Co$_2$VGe (I4/mmm); HSE12s (remark: another spin order may be lower); magnetic moment: 3.07 μB/formula unit
Mn5Pd4Pt (Pmmm); r²SCAN; net moment: 0.00 μB/formula unit